formula; symmetry; theory; result
LuNi2Ge3; I4/mmm; r2SCAN+DMFT at 600 K with a fixed double counting; "magnetic-ion character at the poorer band edge in DMFT, set to 0 if gapless or if a wide band determines the gap 0.00 %; electronic heat capacity coefficient by DMFT 6.852 mJ/(mol K²)"
Sr2GeTe2S2; P21/m; r2SCAN+rVV10; "isochoric heat capacity CV at T = 50 K 75.6 J/(mol K); isochoric heat capacity CV at T = 100 K 122.5 J/(mol K); isochoric heat capacity CV at T = 200 K 155.4 J/(mol K); isochoric heat capacity CV at T = 298 K 165.2 J/(mol K); isochoric heat capacity CV at T = 600 K 172.2 J/(mol K); isochoric heat capacity CV at T = 1000 K 173.6 J/(mol K)"
tetragonal La₂NiIr₄Ga₃; P-4m2; r2SCAN meta-GGA; "distance to the convex hull 66 meV atom⁻¹; atomisation energy per atom 5.63 eV atom⁻¹; Fermi-level density of states 0.56 per eV per atom; γ_band 13.1 mJ/(mol K²); density 11.82 g/cc; ΔEf with SOC -0.664 eV atom⁻¹"
A15 Ti₃Pt; -; PBEsol+DMFT; Sommerfeld coefficient γ 16.264 mJ/(mol K²)
hexagonal NbRh₃; P6₃/mmc; r2SCAN meta-GGA; "distance to the convex hull 15 meV atom⁻¹; atomisation energy per atom 6.25 eV atom⁻¹; Fermi-level density of states 0.60 per eV per atom; γ_band 5.68 mJ/(mol K²); density 11.54 g/cc"
trigonal PbCoPtO₆; P-31c; r2SCAN+U; "distance to the convex hull 86 meV atom⁻¹; Fermi-level density of states 0.39 per eV per atom; γ_band 8.19 mJ/(mol K²); density 9.13 g/cc; ΔEf with SOC -0.875 eV atom⁻¹"
Ni5Ir2GaSi2; P4/mbm; r2SCAN meta-GGA; "distance to the convex hull 81 meV atom⁻¹; atomisation energy per atom 5.35 eV atom⁻¹; Fermi-level density of states 0.70 per eV per atom; γ_band 16.6 mJ/(mol K²); density 11.24 g/cc; ΔEf with SOC -0.374 eV atom⁻¹"
NiAuPd3In; P-6m2; PBEsol+DMFT; Sommerfeld coefficient γ 8.808 mJ/(mol K²)